Calculated properties

Formula & Symmetry & Functional & DMC atomization energy per atom [eV/atom] \\
\hline
tetragonal ammonium tetrafluoroaluminate & P4$_2$/mbc & diffusion Monte Carlo on cohesion (with LDA's fixed nodes) & 4.29 \\
orthorhombic SbO(AsO$_4$) & P2$_1$2$_1$2$_1$ & diffusion Monte Carlo on cohesion (with LDA's fixed nodes) & 4.28 \\